Calculated properties

HSE run on triclinic Gd3BiO7 [P-1, no. 2] finished: theoretical minimum direct band gap = 2.96 eV, theoretical Eg^SOC = 2.89 eV
GGA-PBEsol run on orthorhombic Sc3S4 [Cmmm, no. 65] finished: E_f = -2.02 eV atom⁻¹